DFT results

Compound  Symmetry  System  Method  Remark  Result
CoSc7Br12  R-3  electrons  HSE06 with spin–orbit coupling  The electrons are so heavy that they may hop rather than move in bands, which the calculation assumes  thermoelectric power at 900 K and a carrier density of 1e+18 cm⁻³ 235 μV K⁻¹; thermoelectric power at 900 K and a carrier density of 1e+19 cm⁻³ 205 μV K⁻¹; thermoelectric power at 900 K and a carrier density of 1e+20 cm⁻³ -103 μV K⁻¹; thermoelectric power at 900 K and a carrier density of 1e+21 cm⁻³ -163 μV K⁻¹
tetragonal SnBiO2I  I4mm  -  rev-vdW-DF2  -  electron effective mass m* 0.25 mₑ
cubic Fr2RbHgF6  Fm-3m  -  r2SCAN shifted to the HSE06 gap  -  long-wavelength refractive index 1.82; high-frequency dielectric constant 3.32; 589 nm refractive index 1.60; photon energy at which the direct absorption coefficient reaches 1 μm⁻¹ 1.22 eV; theoretical offset of the absorption onset above the band gap 0.17 eV; photon energy at which the direct absorption coefficient reaches 10 μm⁻¹ 1.29 eV
tetragonal barium tungstate  -  -  DFT (r2SCAN)  -  C11 98.9 GPa; C12 57.4 GPa; C13 44.2 GPa; C33 85.4 GPa; C44 28.5 GPa; C66 35.9 GPa
orthorhombic Na2TiGeS5  Cmc21  -  hybrid DFT (HSE06)  -  theoretical E_g^dir 2.14 eV; theoretical E_g^SOC 2.14 eV
tetragonal AgCuMnF6  P42nm  -  r2SCAN+U  -  D_calc 4.90 g/cm3
orthorhombic YNiSn3  Pbcm  -  DFT (r2SCAN)  -  minimum nickel–tin bond distance d_min 2.60 Å; distance between nearest tin atoms 2.98 Å; minimum yttrium–tin bond distance d_min 3.16 Å
ferroelectric LiNbO3  R3c  Co on Li's site  r2SCAN with HSE06 band edges  further charges may be stable  free-to-bound emission linewidth at 300 K (electron capture in charge state +3) 0.58 eV
tetragonal Rb2PbF2Cl2  I4/mmm  -  SevenNet-l3i5 (machine-learned potential)  -  minimum optical phonon frequency ω_min at the Γ point (imaginary modes negative) -29.68 cm⁻¹
monoclinic KLiTiN2  C2/m  -  DFT (r2SCAN)  -  ΔH_f -1.05 eV per atom
SrIr  Cmcm  -  DFT (r2SCAN)  -  N(E_F) 0.44 per eV per atom
SrPd2In  R-3m  -  DFT (r2SCAN)  -  C11 126 GPa; C12 59.7 GPa; C13 24.1 GPa; C33 63.0 GPa; C44 16.6 GPa; C14 0.5 GPa
orthorhombic La2MoN3  Immm  -  DFT (r2SCAN)  -  bare Drude plasma energy 3.46 eV; minimum principal-axis bare plasma energy ħω_p,min 2.23 eV; lowest bulk plasmon energy 1.11 eV; extent of the optically clear region above the plasmon energy 0.00 eV; solar absorptance of an opaque sample 58 %; daylight transmittance of a 10 nm film 46 %
trigonal Ba6N3Br2Cl  P-3m1  -  r2SCAN+rVV10  -  atomisation energy per atom 4.22 eV per atom; D_calc 5.19 g/cm3
tetragonal Ca3ScPt4  P4/mmm  -  DFT (r2SCAN)  -  reflectance at a wavelength of 450 nm 53 %; reflectance at a wavelength of 550 nm 68 %; reflectance at a wavelength of 633 nm 74 %; reflectance at a wavelength of 650 nm 74 %
layered LiMoO2  R-3m  at 6 GPa  revTPSS  -  mean atomic volume 8.7 Å³/atom
Rh2Si/Si(001) Schottky contact, with Sc segregated at the interface  -  -  r2SCAN with HSE06 band edges  this method failed its lab check  electron Schottky barrier 0.61 eV; hole Schottky barrier 0.51 eV
orthorhombic Ba2GeS3F2  Pnma  -  r2SCAN shifted to the HSE06 gap  -  photon energy at which the direct absorption coefficient reaches 1 μm⁻¹ 4.03 eV; theoretical offset of the absorption onset above the band gap 0.24 eV; photon energy at which the direct absorption coefficient reaches 10 μm⁻¹ 4.11 eV; α_dir(589 nm) 0.00 per μm; ideal solar cell efficiency for a 0.5 μm thick absorber with direct absorption only 0.0 %
hexagonal thallium cobalt trichloride (TlCoCl3)  P63/mmc  moments alternating up-down-up-down  WC  -  highest spin magnetic moment among all atomic sites 2.297 μB; energy referenced to the solution from a parallel initial spin alignment 117.8 meV per Co atom
tetragonal NiPd2  I4/mmm  -  DFT (r2SCAN)  -  absorption cross section per unit volume of a small sphere in water from 400 to 700 nm 16 μm²/μm³; absorption cross section per unit volume of a small sphere in water from 700 to 1350 nm 3.3 μm²/μm³
Na3OCl  Pm-3m  Ce on Na's site  DD-RSH-CAM  further charges may be stable  triple donor level (3+/2+) above E_v 1.73 eV; triple donor level (3+/2+) below E_c 4.25 eV; double donor level (2+/+) above E_v 5.11 eV; double donor level (2+/+) below E_c 0.87 eV
tetragonal ErRh2Ge2  I4/mmm  -  DFT (r2SCAN)  -  interband ε_2 at 0.5 eV 47; interband ε_2 at 0.75 eV 39; interband ε_2 at 1 eV 31; interband ε_2 at 1.25 eV 24; interband ε_2 at 1.5 eV 20; interband ε_2 at 2 eV 16
monoclinic ordered ScHf0.5Zr1.5N3  C2/m  -  DFT (r2SCAN)  -  interband ε_2 at 3 eV 1.5; interband ε_2 at 5 eV 5.0
orthorhombic Li8Sm7Ge10  Cmmm  -  DFT (r2SCAN)  -  average Bader charge of Li 0.83 e; average Bader charge of Sm 1.44 e; average Bader charge of Ge -1.67 e